Computed values

compound  symmetry  method  MLIP-relaxed volume (no DFT relaxation) [Å³/atom]  MLIP formation energy (MLIP-relaxed structure, no DFT relaxation) [eV atom⁻¹]  ΔE_MLIP vs. competing phases (MLIP-relaxed, not DFT-relaxed) [meV/atom]
IrCoSi₂  Pmn2₁  a learned potential, on a structure that the potential relaxed and DFT didn't  12.74  -0.569  47
Mg₂HBO₄  Ama2  a learned potential, on a structure that the potential relaxed and DFT didn't  13.74  -2.616  81